When Mn2Bi2O3Se2 in I4/mmm, tetragonal is calculated with PBE (remark: not the ground state), the unit-cell volume is 314.1 Å³, the number of atoms in the cell is 18 and the volume per atom is 17.45 Å³.